Calculations on C₈H₁₂O₄ (space group P1̄, no. 2) with rVV10 yield a conventional cell volume of 190.1 Å³ and a number of atoms in the cell of 24.

Calculations on PbGe2 (space group P-3m1) with DFT-PBEsol yield a unit cell volume of 171.2 Å³ and a number of atoms in the cell of 6.

Calculations on Ba₂GeSe₂Te₂ (space group P2₁/m, no. 11) with MACE-MPA-0 (machine-learned potential) yield a unit cell volume of 492.7 Å³ and a number of atoms in the cell of 14.

Calculations on RuCu₃Al₂ (space group Cmmm, no. 65) with DFT-PBEsol yield a volume of the unit cell of 151.9 Å³ and a number of atoms in the cell of 12.

With DFT-PBEsol, we obtain for Sr₂C₃ (space group Pnnm, no. 58) a cell volume of 195.4 Å³ and a number of formula units Z of 2.

With SevenNet-0 (machine-learned potential), we obtain for MnFeIr₂Co₂In₂ (space group I222, no. 23) a unit cell volume (Z = 4) of 466.3 Å³.

With r2SCAN+rVV10, we obtain for Tl₂TeI₆ (space group P2₁/c, no. 14) a unit cell volume (Z = 2) of 721.4 Å³.

With DFT-HSE06, we obtain for Ba₅Zn₂(BO₃)₄F₂ (space group C2/c, no. 15) a unit cell volume of 1465 Å³ and a number of formula units Z of 4.

Calculations on Zn₈S₅Se₃ (space group P3m1, no. 156) with DFT-PBEsol yield a volume of the conventional unit cell of 326.3 Å³, a number of atoms in the cell of 16 and a volume per atom of 20.39 Å³.

With DFT-PBE, we obtain for AgBaYS3 (space group Cmcm) a cell volume of 590.9 Å³ and a number of formula units Z of 4.

Calculations on RuIr3Si8 (space group C2/m) with DFT-PBEsol yield a unit-cell volume of 363.8 Å³, a number of formula units Z of 2 and a volume per atom of 15.16 Å³.

Calculations on LiBeAs (space group P4/nmm, no. 129) with DFT-PBE yield a volume of the conventional unit cell of 87.09 Å³ and a number of formula units Z of 2.

Calculations on Gd₂FeNi (space group P6₃/mmc, no. 194) with DFT-r2SCAN yield a conventional cell volume of 189.0 Å³ and a number of atoms in the cell of 8.

Calculations on ZrSi5C6 (space group P3m1) with DFT-PBE yield a unit cell volume of 137.3 Å³ and a number of formula units Z of 1.

With r2SCAN+U, we obtain for NaPb₂PuBr₈ (space group P1̄, no. 2) a cell volume (Z = 1) of 429.5 Å³.

With DFT-r2SCAN, we obtain for Pd3Pb2S2 (space group R-3m) a cell volume V (hexagonal axes, 21 atoms) of 437.4 Å³ and a volume per atom of 20.83 Å³.

With revPBE+D3(BJ), we obtain for InGa₃N₄ (space group P3m1, no. 156) a conventional cell volume of 99.46 Å³ and a number of atoms in the cell of 8.

With DFT-r2SCAN, we obtain for LiCuMn3Se4 (space group P-43m) a unit cell volume of 203.7 Å³ and a number of atoms in the cell of 9.

With HSE06+D3, we obtain for K₂LiAlP₂ (space group Ibam, no. 72) a unit-cell volume of 510.2 Å³ and a number of atoms in the cell of 24.

With r2SCAN0, we obtain for KZn₇Pd₇VF₄₈ (space group P1, no. 1) a conventional cell volume (Z = 1) of 796.8 Å³.

Calculations on Ta₃VGa₄ (space group Cm, no. 8) with DFT-HSE06 yield a conventional cell volume of 253.5 Å³ and a number of atoms in the cell of 16.

With r2SCAN+rVV10, we obtain for Li₃GdAt₆ (space group C2, no. 5) a volume of the conventional unit cell (20 atoms) of 718.8 Å³ and a volume per atom of 35.94 Å³.

Calculations on Nb9O18I10 (space group C2/m) with r2SCAN+rVV10 yield a unit-cell volume (148 atoms) of 3324 Å³.

With PET-OMat-S (machine-learned potential), we obtain for YbTiWO₆ (space group P4mm, no. 99) a unit cell volume of 117.9 Å³ and a number of formula units Z of 1.